Computed values

RbNdP4O12 [C2/c, no. 15]
functional: r²SCAN
mean electron effective mass: 0.53 electron masses

MnOF [Imma, no. 74]
functional: r2SCAN+U
net magnetic moment: 0.0 μB per atom

Ca2Cr3O8 [P-1, no. 2]
functional: r2SCAN+U
effective density of valence states at 300 K: 2.6e+20 per cm³
distance to the next valence band of its spin: 0.16 eV
distance to the valence top of the other spin: 1.09 eV

ordered In0.25Ga0.75Se [Cm, no. 8]
functional: SevenNet-l3i5+D3(BJ) (machine-learned potential)
shear modulus (Hill average): 12.96 GPa
Young's modulus (Hill average): 34.29 GPa
Poisson's ratio (Hill average): 0.323